Simulation summary

CrV2O6 (C2/m, no. 12) by r²SCAN+U => total magnetic moment 4.00 μB/formula unit
thallium magnesium fluoride (TlMgF3) (Pm-3m, no. 221) by HSE06 => total magnetic moment 0.00 μB/formula unit
D023 MnPd3 by SCAN (remark: other calculations of this phase find no net moment) => total magnetic moment 5.10 μB/formula unit
HeSiO2 (P-4m2, no. 115) by PBE0 => total magnetic moment 0.00 μB/formula unit
Sr3BeO4 (Pnma) by r²SCAN+rVV10 => total magnetic moment 0.00 μB/formula unit
AuGaSiO5 (C2/m) by r²SCAN+rVV10 => total magnetic moment 0.00 μB/formula unit
Ti5Fe8Ge3 (Pm-3m, no. 221) by r2SCAN => total magnetic moment 0.00 μB/formula unit
EuCdGeSe4 (Ama2) by r²SCAN+D3 (remark: in its own antiferromagnetic order) => total magnetic moment 0.00 μB/formula unit
YMnC (P42/mmc, no. 131) by HSE06 (remark: not the ground state) => total magnetic moment 3.64 μB/formula unit
thortveitite-type manganese(II) pyrophosphate by r2SCAN (remark: other calculations of this phase find no net moment) => total magnetic moment 10.00 μB/formula unit
Zr2CTe (P63/mmc, no. 194) by r²SCAN+rVV10 => total magnetic moment 0.00 μB/formula unit
GdTi3Te6 (R-3, no. 148) by r²SCAN+rVV10 => total magnetic moment 10.0 μB/formula unit
RbLiSe (P4/nmm) by r²SCAN+rVV10 => total magnetic moment 0.00 μB/formula unit
Rb9NaCu2O6 (C2/m) by r2SCAN => total magnetic moment 0.00 μB/formula unit
BiVSe4 (P2/m, no. 10) by PBE+D3(BJ) (remark: doubtful: the cell's symmetry or starting geometry may have kept it from a lower structure) => total magnetic moment 0.39 μB/formula unit
InHSeS (Cmc21, no. 36) by r²SCAN+rVV10 => total magnetic moment 0.00 μB/formula unit